DFT results

VTa5C4 (P-3m1, no. 164) was studied in PET-OMat-S (machine-learned potential), where its cell volume equals 130.3 Å³, its number of atoms in the cell equals 10 and its volume per atom equals 13.03 Å³.
Zn2STe (P3m1, no. 156) was studied in PBEsol, where its volume of the conventional unit cell equals 93.69 Å³, its number of formula units Z equals 1 and its volume per atom equals 23.42 Å³.
Within r²SCAN, monoclinic potassium hexabromostannate is found to have a unit-cell volume (Z = 2) of 605.3 Å³.
Ru2RhPt (P4mm) was studied in r²SCAN, where its cell volume V equals 56.17 Å³ and its number of formula units Z equals 1.
Within r²SCAN, ZnHgMgTe3 (Pmm2, no. 25) is found to have a unit cell volume of 390.0 Å³, a number of formula units Z of 2 and a volume per atom of 32.50 Å³.
Within PBE, CrLa2O6 (Fm-3m, no. 225) is found to have a conventional cell volume of 442.4 Å³ and a number of atoms in the cell of 36.
Within PBEsol, PbGe2SiO8 (Cmm2) is found to have a volume of the conventional unit cell of 241.9 Å³ and a number of atoms in the cell of 24.
Within PBE, NiCoAsP (Pmm2, no. 25) is found to have a unit cell volume of 105.6 Å³ and a number of atoms in the cell of 8.
Within PBEsol, NbIr3 (P63/mmc) is found to have a unit cell volume (8 atoms) of 116.8 Å³.
Within r²SCAN-L, Li3VO4 (I-42m) is found to have a unit cell volume (16 atoms) of 167.1 Å³.
Bi3Hf2Cu (P-4m2, no. 115) was studied in PBEsol, where its cell volume (Z = 1) equals 137.2 Å³ and its volume per atom equals 22.86 Å³.
LiAuCa (Cm, no. 8) was studied in OFR2 (remark: doubtful: the cell isn't fully relaxed), where its unit-cell volume equals 257.5 Å³ and its number of formula units Z equals 4.
Within r²SCAN, Al2MgSiP4 (Pc, no. 7) is found to have a volume of the unit cell of 332.2 Å³ and a number of formula units Z of 2.
Within HISS, InZr4Hf (P2/m, no. 10) is found to have a unit cell volume (Z = 1) of 137.0 Å³.
Ga2In2SbAs2P (Pmm2, no. 25) was studied in PET-OMat-S (machine-learned potential), where its cell volume V equals 218.8 Å³ and its number of atoms in the cell equals 8.
VLiCs2O4 (Cmc2_1, no. 36) was studied in PBE, where its unit cell volume (Z = 4) equals 636.9 Å³.